Calculations on LaSc$_4$Al$_5$ [P4/mmm, no. 123] with DFT-r2SCAN yield an elastic tensor component C$_{11}$ of 85.9 GPa, an elastic tensor component C$_{12}$ of 63.9 GPa, an elastic tensor component C$_{13}$ of 65.2 GPa, an elastic tensor component C$_{33}$ of 99.3 GPa, an elastic tensor component C$_{44}$ of 81.3 GPa and an elastic tensor component C$_{66}$ of 86.6 GPa.
Calculations on Nb$_2$RuTe$_4$ [C2/m, no. 12] with DFT-r2SCAN yield an elastic tensor component C$_{44}$ of 48.2 GPa, an elastic tensor component C$_{55}$ of 50.5 GPa, an elastic tensor component C$_{66}$ of 49.8 GPa, an elastic tensor component C$_{15}$ of -8.6 GPa, an elastic tensor component C$_{25}$ of 18.3 GPa and an elastic tensor component C$_{35}$ of 14.1 GPa.
With DFT-r2SCAN, we obtain for CaLa$_2$HfO$_6$ [P2$_1$/c, no. 14] an elastic tensor component C$_{46}$ of -3.6 GPa.
Calculations on half-Heusler ZrIrAs [F$\bar{4}$3m, no. 216] with DFT-r2SCAN yield an elastic tensor component C$_{11}$ of 246 GPa, an elastic tensor component C$_{12}$ of 132 GPa and an elastic tensor component C$_{44}$ of 76.0 GPa.